Calculated properties

compound	space group	functional	result
CaMgCd	#187	DFT (r2SCAN)	cell volume V (3 atoms) 81.21 Å³; volume per atom 27.07 Å³
VWN2	#44	MACE-MPA-0 (machine-learned potential)	cell volume V (8 atoms) 75.16 Å³
PbIn2O4	Pnma	r²SCAN+rVV10	cell volume V (Z = 4) 376.6 Å³; volume per atom 13.45 Å³
CaO6Br2	#15	TM	cell volume V (36 atoms) 529.5 Å³
HfTi2Cu3Ga3	#38	DFT-PBEsol	cell volume V 263.8 Å³; number of formula units Z 2; volume per atom 14.65 Å³
BiSbSeTe2	#160	PBE+D3(BJ)	cell volume V (hexagonal axes) 460.3 Å³; number of formula units Z 3
Ca4Al6O12(O2)	R3m	hybrid DFT (HSE06)	cell volume V (hexagonal axes, Z = 3) 1052 Å³
perite (PbBiO2Cl)	-	B3LYP	cell volume V 422.0 Å³; number of formula units Z 4; volume per atom 21.10 Å³
LaRhIn4	#51	DFT (r2SCAN)	cell volume V 281.9 Å³; number of atoms in the cell 12
TiO2	#154	PBE+U	cell volume V 185.8 Å³; number of formula units Z 3
ordered Ge0.25Si0.75	#160	PET-MAD-S 1.6 (machine-learned potential)	cell volume V (hexagonal axes) 249.1 Å³; number of atoms in the cell 12
Ga2O3	#194	LC-ωPBE	cell volume V (10 atoms) 100.2 Å³
LuSi	Cmcm	DFT (LDA)	cell volume V 150.4 Å³; number of formula units Z 4
Ca3Tl5	#63	DFT (r2SCAN)	cell volume V 913.9 Å³; number of atoms in the cell 32
half-Heusler MnPtSn	-	HSE03	cell volume V (12 atoms) 244.4 Å³; volume per atom 20.37 Å³
Pb2Sn2CdTe5	#156	DFT (r2SCAN)	cell volume V 346.8 Å³; number of formula units Z 1